| Compound | Space group | Case | lab value | Theory | Remark | Result |
|---|---|---|---|---|---|---|
| SmBiV2O8 | I-4 | - | - | r2SCAN | - | E_form -2.69 eV atom⁻¹ |
| LiNiH3 | Pm-3m, cubic | - | - | derived from r2SCAN and from the RPA on formation and cohesion (on PBE's orbitals) | - | formation energy correction (RPA) 0.12 eV atom⁻¹ |
| NaAl(SO4)2 | P-3 | - | - | r2SCAN | without LO-TO splitting | ω_max(Γ) 1313 cm-1 |
| NdOsRhB2 | Fdd2, orthorhombic | - | - | r2SCAN | - | E_form -0.67 eV atom⁻¹ |
| KAuAlP | P3m1, trigonal | - | - | r2SCAN | - | V/N 26.2 Å^3/atom |
| Cd2In3ScO8 | R-3m, rhombohedral | using the Cd2In3AlO8 cell parameters | - | PW91 | - | calculated minimum direct band gap 1.819 eV |
| α-ZrNCl | Pmmn | - | - | r2SCAN+rVV10 | - | theoretical density 3.96 g cm⁻³; energy relative to competing phases 59 meV per atom; atomization energy per atom 6.16 eV atom⁻¹ |
| zinc-blende ZnTe | - | +2% [111] uniaxial strain | unstrained ZnTe (F-43m): band gap 2.3 eV (bulk) | vdW-DF-C09 | - | calculated minimum direct band gap 1.091 eV |
| CsSbF6 | F-43m, cubic | - | - | HSE06 | - | total magnetic moment per atom 0.00 μB/atom |
| FeF4 | P21/c | - | - | r2SCAN | - | site magnetic moment (max.) 3.00 Bohr magnetons; magnetisation μ_0M 0.00 T; E(lowest non-FM order) − E(FM) -24 meV per magnetic atom |
| löllingite-type RuAs2 | - | (001)-plane biaxial strain: +2%, cell clamped out of plane | - | PET-MAD-S 1.6 (machine-learned potential) | - | lowest optical phonon frequency at Γ (imaginary shown as negative) 126.9 cm-1 |
| Rb2ZrF6 | P-3m1 | - | - | r2SCAN+rVV10 | - | static ε_r 7.2 |